crystal & symmetry & case & theory & result \\
\hline
niobium diphosphide (NbP2) & C2/m & +1% biaxial strain in the (001) plane, other dimensions held & PET-OMat-S (machine-learned potential) & total energy per atom referenced to zero strain 3.345 meV per atom; average in-plane stress (tensile positive) 3.226 GPa \\
B1 tantalum carbide & - & -1.6% biaxial strain in the (110) plane & PET-OMat-S (machine-learned potential) & total energy per atom referenced to zero strain 11.09 meV per atom; average in-plane stress (tensile positive) -10.13 GPa \\
CsBrF2 & R-3m & +1.5% biaxial strain in the (0001) plane & PBEsol & total energy per atom referenced to zero strain 0.786 meV per atom; average in-plane stress (tensile positive) 0.351 GPa \\
CsRbV2N4 & F-43m & -3.6% biaxial strain in the (001) plane, other dimensions held & r2SCAN & total energy per atom referenced to zero strain 39.90 meV per atom; average in-plane stress (tensile positive) -10.50 GPa \\
In5GaSe3S3 & P3m1 & +2.25% biaxial strain in the (0001) plane, other dimensions held & PET-OMAD-S+D3(BJ) (machine-learned potential) & total energy per atom referenced to zero strain 7.984 meV per atom; average in-plane stress (tensile positive) 2.159 GPa \\
SrLu2S2H4 & I4/mmm & +0.5% uniaxial strain along [100] & r2SCAN & total energy per atom referenced to zero strain 0.168 meV per atom; σ (uniaxial, tension positive) 0.731 GPa \\
Al5P2As2Bi & R3m & -0.5% biaxial strain in the (0001) plane & PET-OMAD-S (machine-learned potential) & total energy per atom referenced to zero strain 0.499 meV per atom; average in-plane stress (tensile positive) -0.696 GPa \\
zincblende indium nitride & - & -4.5% biaxial strain in the (110) plane & GFN1-xTB (tight binding) & total energy per atom referenced to zero strain 28.91 meV per atom; average in-plane stress (tensile positive) -6.160 GPa \\
BaAg2SiSe4 & I-42m & +1.5% biaxial strain in the (001) plane & PBEsol & total energy per atom referenced to zero strain 3.048 meV per atom; average in-plane stress (tensile positive) 1.297 GPa \\
lithium orthoniobate (Li3NbO4) & I4/mmm & -1.5% biaxial strain in the (110) plane & PET-OMat-S+D3(BJ) (machine-learned potential) & total energy per atom referenced to zero strain 2.971 meV per atom; average in-plane stress (tensile positive) -3.602 GPa \\
Al4ZrTi2O12 & R-3 & +3% uniaxial strain along [11-20], other dimensions held & r2SCAN & total energy per atom referenced to zero strain 10.46 meV per atom; σ (uniaxial, tension positive) 11.63 GPa \\
MoB-type tungsten monoboride & - & +3% uniaxial strain along [100] & CHGNet 0.3.0 (machine-learned potential) & total energy per atom referenced to zero strain -0.165 meV per atom; σ (uniaxial, tension positive) 0.452 GPa \\
In2GeTe & I-42d & +0.8% biaxial strain in the (001) plane & PET-MAD-S 1.6 (machine-learned potential) & total energy per atom referenced to zero strain 0.719 meV per atom; average in-plane stress (tensile positive) 0.446 GPa \\
zincblende cadmium selenide & F-43m & +1.2% biaxial strain in the (110) plane & PBEsol+D3(BJ) & total energy per atom referenced to zero strain 1.942 meV per atom; average in-plane stress (tensile positive) 0.955 GPa \\
MgZn3S4 & P-43m & -3% biaxial strain in the (001) plane & r2SCAN & total energy per atom referenced to zero strain 10.53 meV per atom; average in-plane stress (tensile positive) -2.773 GPa \\
hexagonal boron nitride & - & -1.2% biaxial strain in the (0001) plane & LDA & total energy per atom referenced to zero strain 9.986 meV per atom; average in-plane stress (tensile positive) -14.77 GPa \\
WSnO4 & Pnna & +0.5% biaxial strain in the (001) plane & PET-OMat-S (machine-learned potential) & total energy per atom referenced to zero strain 0.374 meV per atom; average in-plane stress (tensile positive) 0.834 GPa \\
Nb2SnReSe8 & Cm & +0.75% uniaxial strain along [010] & r²SCAN+rVV10 & total energy per atom referenced to zero strain 0.431 meV per atom; σ (uniaxial, tension positive) 0.824 GPa \\
Ba4BiAsO8 & Cmmm & +1.5% uniaxial strain along [100] & PBEsol & total energy per atom referenced to zero strain 1.375 meV per atom; σ (uniaxial, tension positive) 1.778 GPa \\
TeSe3O & P1 & +1.5% uniaxial strain along [010] & PET-OMAD-S (machine-learned potential) & total energy per atom referenced to zero strain 0.438 meV per atom; σ (uniaxial, tension positive) 0.392 GPa \\
Hg2Zn4S3Se3 & P3m1 & +2% uniaxial strain along [0001], other dimensions held & LDA & total energy per atom referenced to zero strain 3.313 meV per atom; σ (uniaxial, tension positive) 2.546 GPa \\
Ta3Nb2Rh & P4/mmm & +0.75% biaxial strain in the (001) plane & MACE-MPA-0 (machine-learned potential) & total energy per atom referenced to zero strain 2.196 meV per atom; average in-plane stress (tensile positive) 2.643 GPa \\
Sn2HfGeN4 & Cm & +3% uniaxial strain along [010], other dimensions held & r2SCAN & total energy per atom referenced to zero strain 8.186 meV per atom; σ (uniaxial, tension positive) 5.553 GPa \\
FeSi-type RuGe & - & -3% uniaxial strain along [001] & LDA & total energy per atom referenced to zero strain 6.820 meV per atom; σ (uniaxial, tension positive) -5.197 GPa \\